First-principles data

Boltzmann equation in the hybrid HSE06, with Mg's mass set to 88.9 run on Mg2ZnTe3 (#9), temperature: 300, grain: 20, mass of: Mg, mass: 88.9 finished: average lattice thermal conductivity at 300 K from the Boltzmann transport equation (HSE06, mass of one element changed) = 7.50 W/m·K, lattice thermal conductivity along the most conductive direction at 300 K from the Boltzmann transport equation (HSE06, atomic mass of one element changed) = 7.94 W/m·K, phonon thermal conductivity κph in the lowest-κ direction at 300 K, from the Boltzmann equation with the HSE06 hybrid functional and a modified mass for one element = 7.12 W/m·K, ratio of maximum to minimum directional lattice thermal conductivity at 300 K from the Boltzmann transport equation with HSE06 and a modified atomic mass for one element = 1.12, average κL without isotope scattering at 300 K (HSE06 BTE, one element's mass modified) = 7.68 W/m·K, phonon ⟨Γ/ω⟩ at 300 K (HSE06, BTE, modified mass for one element) = 1.06 %